BaHgSe2 (space group Pmc21) was studied in r2SCAN0, where its conventional cell volume equals 505.6 Å³, its number of formula units Z equals 4 and its volume per atom equals 31.60 Å³.
Ca3CoScO6 (space group R-3c) was studied in r2SCAN+U, where its conventional cell volume (hexagonal axes) equals 761.6 Å³ and its number of atoms in the cell equals 66.
triclinic In3Sn3Bi (space group P-1) was studied in r2SCAN, where its conventional cell volume (14 atoms) equals 393.3 Å³.
Within LDA, trigonal MgCa2F6 (space group P-31m) is found to have a conventional cell volume (9 atoms) of 113.5 Å³.
Within vdW-DF2, Ni2MnIn (space group Fm-3m) is found to have a conventional cell volume of 241.0 Å³ and a number of formula units Z of 4.
Within PBEsol, rhombohedral TlAlSSe (space group R3m) is found to have a conventional cell volume (hexagonal axes) of 261.2 Å³ and a number of formula units Z of 3.
Within PET-MAD-S 1.6 (machine-learned potential), tetragonal indium monotelluride (space group I4/mcm) is found to have a conventional cell volume of 530.6 Å³, a number of atoms in the cell of 16 and a volume per atom of 33.16 Å³.
triclinic In6Ga17IrO36 (space group P1) was studied in HSE06, where its conventional cell volume (Z = 1) equals 687.0 Å³.
Within PBEsol, ScTiTc2 (space group Fm-3m) is found to have a conventional cell volume of 244.8 Å³ and a number of atoms in the cell of 16.
HgTe (space group F-43m) was studied in PBEsol, where its conventional cell volume (8 atoms) equals 276.0 Å³ and its volume per atom equals 34.49 Å³.
ZrTiCo2Sb2 (space group P-4m2) was studied in PBEsol, where its conventional cell volume equals 104.1 Å³, its number of formula units Z equals 1 and its volume per atom equals 17.35 Å³.
Cr5Ge (space group P4/nmm) was studied in r2SCAN, where its conventional cell volume equals 157.0 Å³ and its number of formula units Z equals 2.
trigonal Pb3C2Ge (space group P3m1) was studied in PBE, where its conventional cell volume equals 141.9 Å³ and its number of atoms in the cell equals 6.
Within PET-MAD-S 1.6 (machine-learned potential), hexagonal Zn7Al (space group P-6m2) is found to have a conventional cell volume of 121.2 Å³ and a number of atoms in the cell of 8.
SrAg6O8 (space group Fm-3m) was studied in r2SCANh, where its conventional cell volume (Z = 4) equals 994.2 Å³.
SiCl3 (space group R-3) was studied in rev-vdW-DF2, where its conventional cell volume (hexagonal axes) equals 681.1 Å³, its number of formula units Z equals 6 and its volume per atom equals 28.38 Å³.
Within PET-OMat-S (machine-learned potential), tetragonal TiAu2 (space group I4/mmm) is found to have a conventional cell volume (6 atoms) of 102.8 Å³ and a volume per atom of 17.13 Å³.
Within PBEsol, tetragonal YMnCuP2 (space group I-4m2) (remark: not the ground state) is found to have a conventional cell volume of 143.4 Å³, a number of atoms in the cell of 10 and a volume per atom of 14.34 Å³.
orthorhombic Ca2Rh2Zn (space group Immm) was studied in HSE06, where its conventional cell volume (Z = 2) equals 202.3 Å³.
Within LDA, Ni6InSb (space group P-6m2) is found to have a conventional cell volume of 96.58 Å³ and a number of formula units Z of 1.
tetragonal Sc4Ir3Ga (space group P4/mmm) was studied in r2SCAN, where its conventional cell volume equals 136.3 Å³, its number of atoms in the cell equals 8 and its volume per atom equals 17.04 Å³.
tetragonal NiAu2Zn (space group P4/mmm) was studied in r2SCAN, where its conventional cell volume (4 atoms) equals 58.64 Å³ and its volume per atom equals 14.66 Å³.
Lu2N (space group P-6m2) was studied in r2SCAN, where its conventional cell volume (18 atoms) equals 330.5 Å³.
cubic niobium phosphide (space group Fm-3m) was studied in PBEsol, where its conventional cell volume (Z = 4) equals 126.5 Å³.
tetragonal sodium zinc antimonide (space group P4/nmm) was studied in PBEsol, where its conventional cell volume (6 atoms) equals 141.8 Å³.
monoclinic Rb2AsTe3 (space group C2/m) was studied in r2SCAN+rVV10, where its conventional cell volume (Z = 4) equals 1078 Å³.
Within PBE, tetragonal strontium hafnate (space group P4/mbm) is found to have a conventional cell volume (10 atoms) of 139.3 Å³ and a volume per atom of 13.93 Å³.
monoclinic CaCu4P2 (space group P2/m) was studied in PBEsol, where its conventional cell volume (Z = 1) equals 97.90 Å³.
tetragonal YNbSe4 (space group I41/a) was studied in PET-OMAD-S (machine-learned potential), where its conventional cell volume equals 606.4 Å³ and its number of formula units Z equals 4.
monoclinic Na2In3Br2Cl3 (space group Cm) was studied in r2SCAN+SOC, where its conventional cell volume (Z = 2) equals 593.6 Å³.
TiTaSiGe (space group Pmmn) was studied in PET-OMat-S (machine-learned potential), where its conventional cell volume equals 127.7 Å³ and its number of formula units Z equals 2.
monoclinic Ga2Al3As5 (space group Cm) was studied in PET-OMAD-S (machine-learned potential), where its conventional cell volume equals 456.9 Å³ and its number of formula units Z equals 2.